Simulation summary

When tetragonal Cs2VF4 (I4/mmm, No. 139) is calculated with r²SCAN+U, the distance to the convex hull is 0.0 meV per atom and the ρ is 4.85 g/cm^3.
When monoclinic Cs2LiPuI6 (C2/m, No. 12) is calculated with r²SCAN+rVV10, the enthalpy of formation is -1.59 eV atom⁻¹.
We ran r²SCAN+U on BaCo2O4 (Pmmn) and found that its calculated lowest direct bandgap is 2.73 eV.
We ran r²SCAN on orthorhombic Y5AlSi5 (Cmcm, No. 63) and found that its ρλ figure of merit along the worst transport axis is 36.2 ×10⁻¹⁶ Ω m².
We ran r²SCAN+SOC on the (110) surface of Ta4NbW (P4/mmm) (9.2 Å film) and found that its E_vac − E_F is 4.80 eV.
We ran r²SCAN on Ti3Pd5 on diamond(111) and found that its energy per unit interface area is 2.40 J/m2.
When tetragonal FePd9Au2 (P4/mmm, No. 123) is calculated with r²SCAN with spin–orbit coupling, the magnetocrystalline anisotropy energy per unit volume is -0.73 MJ/m³ and the magneto-crystalline anisotropy energy E_MCA is -0.82 meV per magnetic atom.
We ran r²SCAN+rVV10 on monoclinic NaGaCl3 (P21/c, No. 14) and found that its mean atomic volume is 26.1 Å³/atom.